DFT results

- Mg3CrN4 [Pmn2_1], calculated at 300 K: DFT (r2SCAN) intragrain lattice thermal conductivity along a for a grain size of 100 nm 14 W/mK, b-axis lattice thermal conductivity of a single 100 nm grain 11 W/mK, single-grain lattice thermal conductivity κl (c axis, 100 nm grain) 16 W/mK
- Fm-3m MnS(100) on I-42d AgInSe2(110): r2SCAN+rVV10 with HSE06 band edges valence band offset ΔEv (positive if lower in the substrate) -0.0362 eV, conduction band offset ΔEc (positive if lower in the substrate) 1.90 eV